Simulation summary

alpha-La₂O₉W₂, Y atom occupying a W lattice site (6-fold site), 1 in 4 by r2SCAN+rVV10 (remark: doubtful) → calculated largest spacing between adjacent energy levels near the Fermi level 2.080 eV
Ba2Ta3O8 (space group C2/m) by DFT-PBEsol → DOS within ~0.4 eV of E_F 0.302 states/eV per atom